Simulation summary

r2SCAN gives monoclinic B3AsO6 (space group C2/c) a volume of the unit cell of 408.8 Å³ and a number of atoms in the cell of 40.

r2SCAN predicts that orthorhombic aluminium vanadate (AlVO4) (space group Cmcm) has a volume of the unit cell (Z = 4) of 258.2 Å³ and a volume per atom of 10.76 Å³.

rev-vdW-DF2 gives cubic Y2AuZn (space group Fm-3m) a volume of the unit cell (Z = 4) of 361.7 Å³.

r2SCAN gives cubic Sr2ZnSeO6 (space group Fm-3m) a volume of the unit cell (Z = 4) of 463.3 Å³.